At the HISS level, the (100) facet of SrIrNiSb2 (strontium iridium nickel antimonide) (P4/nmm) (6.8 Å thick) shows a calculated band gap of 0.00 eV.
At the r2SCAN level, the La-Ir-Pt-Ga compound La3IrPt2Ga3 (P-62m) shows a field gradient Vzz (La) of 10.3 ×10²¹ V/m², a field gradient's asymmetry (La) of 0.60, a quadrupole coupling size (La) of 51.2 MHz, a highest NQR line (La) of 10.5 MHz, a field gradient Vzz (Ga) of -7.78 ×10²¹ V/m² and a field gradient's asymmetry (Ga) of 0.61.
According to PET-OMAD-S (machine-learned potential), CdHgAs4 (F222) has an energy of formation of 0.01 eV per atom.
At the r2SCAN level, La4Rh7Sb6 (lanthanum rhodium antimonide) (Im-3m) (remark: metallic, and in good metals electrons carry most of the heat) shows a bulk over shear modulus of 2.38, a longitudinal sound speed of 4.38 km/s, a transverse sound speed of 2.27 km/s, a mean sound speed of 2.54 km/s, a Debye temperature of 273 K and a minimum lattice thermal conductivity of 0.64 W/(m K).